Calculated properties

DFT-r2SCAN gives RbK2NpO5 (Immm) an average Bader volume of Rb of 26.6 Å3, an average Bader volume of K of 20.1 Å3, an average Bader volume of Np of 13.0 Å3 and an average Bader volume of O of 16.9 Å3.
DFT-r2SCAN predicts that VPd3Pt2 (Cmmm) has a calculated band-gap energy of 0.0 eV.
SCAN gives HfV2In (P4/mmm) (constrained to the HfZr2In lattice) a magnetization M of 1.1 Bohr magnetons per atom.
DFT-r2SCAN predicts that BaY2Pt9 (R-3m) has a maximum ρλ over the transport axes of 25.3 ×10⁻¹⁶ Ω m².
DFT-r2SCAN gives TaNbC2 (C2/m) (C2/m-ordered) a formation energy from the elements of -0.7 eV per atom.
DFT-r2SCAN gives GaNbF6 (R-3) an effective mass of conduction electrons within the a–b plane of 8.1 m0 and an effective mass of electrons along the crystallographic c axis of 5.7 m0.
DFT-r2SCAN gives YbIn2 (P63/mmc) a plasma frequency along the a axis of 2.7 eV and a plasma frequency ω_p along c of 1.7 eV.
vdW-DF-cx predicts that PdCu4Sn (F-43m) has an electronic DOS in a window of about ±0.2 eV centered on the Fermi energy of 0.481 states/eV per atom.
DFT-r2SCAN gives Ca2SbH (P4/nmm) a V/N of 23 Å³/atom.
DFT-r2SCAN predicts that Co5Ga3 (Cmmm) has a V/N of 12 Å³/atom.
r2SCAN with HSE06 band edges predicts that nitrogen replacing oxygen (N_O) in Ca2BiVO6 (Cmc2_1) (under growth conditions most conducive to the defect, on the 4a site at (0, 0.05, 0.32)) has a midgap formation energy of 2.50 eV.
r2SCAN+rVV10 predicts that As5F3 (P-3) has a calculated density of 3.80 g/cc, a decomposition energy ΔE_d (compound minus competing phases) of 41 meV atom⁻¹ and an E_coh per atom of 3.35 eV per atom.
DFT-r2SCAN predicts that Y2AgF7 (R-3m) has a r2SCAN band gap without spin-orbit coupling of 3.13 eV.
r2SCAN+rVV10 predicts that Zn2Sn2Sb3As (C2) (at a temperature of 300 K) has a κ_L along a of 11 W m-1 K-1, a b-axis lattice thermal conductivity of 11 W m-1 K-1 and a κ_ph ∥ c of 11 W m-1 K-1.
r2SCAN+rVV10 predicts that Pm-3m ScAl3(100) deposited on R-3m TlSbTe2(10-14) has a shortest interatomic distance across the interface of 2.56 Å and an interface dipole (ID) of -0.313 eV.
diffusion Monte Carlo on cohesion (with LDA's fixed nodes) predicts that Rb2NaP (P6_3/mmc) has an E_coh (DMC) of 1.86 eV per atom.
DFT-r2SCAN predicts that CsCl-type YbIn has an unscreened Drude ħω_p of 4.67 eV, a position of the lowest plasmon resonance of 11.44 eV, an α_s (opaque sample) of 37 %, a luminous transmittance of a 10 nm thick film of 20 % and an average imaginary part of the interband relative permittivity (800–2500 nm) of 38.
r2SCAN+rVV10 predicts that Cs2AuF (Pnma) has an average partial charge on cesium by Bader partitioning of 0.83 e, an average partial charge on gold by Bader partitioning of -0.77 e and an average partial charge on fluorine by Bader partitioning of -0.88 e.
DFT-r2SCAN predicts that HZO (I-4m2) (+0.75% biaxial strain parallel to (001)) (remark: without LO-TO splitting) has a top zone-centre optical mode of 626 cm^-1.
r2SCAN+U+rVV10 predicts that CsFe2PdCl8 (C2/m) has a separation of the two highest valence bands in the VBM spin channel of 0.35 eV.
r2SCAN+rVV10 shifted to the HSE06 gap predicts that BaCaTe2 (R3m) has a calculated absorption onset relative to the band gap of 0.55 eV, a photon energy at which the direct absorption coefficient reaches 10 μm⁻¹ of 3.14 eV, a direct optical absorption coefficient α at λ = 589 nm of 0.00 per μm and an ideal PCE at 0.5 μm absorber thickness (direct transitions only) of 5.1 %.
DFT-r2SCAN gives La2MoO6 (I41/acd) a La-site V_zz of 6.25 ×10²¹ V/m², an asymmetry parameter η of the La EFG tensor of 0.44, an unsigned quadrupole coupling constant (QCC) of La of 31.2 MHz, a highest pure quadrupole resonance frequency of lanthanum of 6.54 MHz, a Mo-site V_zz of -10.3 ×10²¹ V/m² and an asymmetry parameter η of the Mo EFG tensor of 0.00.
DFT-HSE06 gives silicon replacing aluminum (Si_Al) in Sr3AlSb3 (Cmce) a (+1/0) charge transition level above the VBM of 0.95 eV and a (+1/0) charge transition level below the CBM of 0.08 eV.
DFT-r2SCAN gives Sc2Hf5Zr4 (C2/m) a reflectance at 450 nm of 47 %, a reflectance at 550 nm of 53 %, a reflectance at 633 nm of 59 % and a reflectance at 650 nm of 60 %.